DFT results

Nb2Mo3 (P4/mmm); r²SCAN; elastic constant C11 415 GPa; elastic constant C12 146 GPa; elastic constant C13 144 GPa; elastic constant C33 411 GPa; elastic constant C44 64.2 GPa; elastic constant C66 70.1 GPa
ThCr2Si2-type LaCo2Si2, (103) face, top layer Co, then Si; r²SCAN; surface formation energy 1.40 J/m²
Cl8 Cs2 Mn3 (C2/m); r2SCAN+U+rVV10 shifted to the HSE06 gap; zero-frequency electronic refractive index 1.68; electronic dielectric constant 2.83; n at 589 nm 1.71; long-wavelength Δn 0.007; 589 nm birefringence 0.008; Abbe coefficient 42
Li1 Ru1 Si1 Ta1 (F-43m); SG4 (remark: without LO-TO splitting); maximum zone-center phonon frequency (no LO-TO splitting) 479 cm⁻¹
Ba6 H1 O1 Rb2 Sb5 (I4/mcm); r2SCAN+rVV10; modulus of rigidity (G) 17.0 GPa; Young's modulus E 42.4 GPa; negative ratio of transverse to axial strain 0.25; D_calc 4.93 g/cm3; bulk modulus under hydrostatic loading 27.5 GPa; universal anisotropy 0.15
Co1 Cu1 Ti2 (P4/mmm); EAM (force field); C44 87.70 GPa; polycrystalline Poisson's ratio ν (Hill average) 0.377; aggregate compressional wave velocity V_P 5.112 km s⁻¹; shear sound speed (polycrystalline) 2.269 km s⁻¹; Debye temperature Θ_D from the average sound velocity 313.0 K
Ge1 Si2 Sn3 (Imm2); GFN1-xTB (tight binding); lowest optical-branch frequency at the BZ center (negative for an imaginary mode) 24.12 cm⁻¹
Cu2HgSiSeS3 (Cm); r²SCAN; dE_g/dP 42.1 meV/GPa; calculated band gap volume deformation potential -3.21 eV; calculated direct band gap deformation potential ∂E_g,dir/∂ln V -3.21 eV; bulk modulus under hydrostatic loading 76.1 GPa
Fm-3m CaSe(100) on Pnnm FeAs2(101); r2SCAN+rVV10; ideal work of separation (W_sep) 0.684 J/m²; smallest cross-interface atomic separation 2.84 Å; interfacial dipole energy -1.18 eV
IrSbTe (P213); GW (G₀W₀@r2SCAN); calculated energy band gap 1.12 eV
C4H8N2O2Se (P-1), (010) in-plane biaxial strain of -0.5%; HSE06+D3 (remark: doubtful: the result may have an error that comes from the set-up or the analysis); E_strain 0.111 meV/atom
B3 F3 Li2 O4 (P212121), T = 300 K; r²SCAN; cubic-to-harmonic force ratio in percent at classical thermal displacements 13
Cl1 In1 S4 Sb2 (C2/m); r2SCAN + SOC; intrinsic electrical conductivity in the most conductive direction divided by the relaxation time at 900 K 0.00056 ×10¹⁸ per Ω m s; undoped conductivity-to-relaxation-time ratio in the second most conductive principal direction at 900 K 0.00012 ×10¹⁸ per Ω m s; undoped σ/τ along the least conducting axis at 900 K 4.2e-05 ×10¹⁸ per Ω m s
Si3N4 (C2/m); r²SCAN; modulus of rigidity (G) 99 GPa; Young's modulus E 235 GPa [experiment: Si3N4 (P63/m): Young's modulus = 300 GPa (ceramic, hot-pressed tool material); Si3N4 (phase not stated): shear modulus = 121.4 GPa (ceramic, ultrasonic sound velocity)]
As2 Ce1 Mg1 Ni2 (P-3m1); r²SCAN; volume 16.8 A^3/atom
Th6Mg23 (Fm-3m); r²SCAN; B_0 46 GPa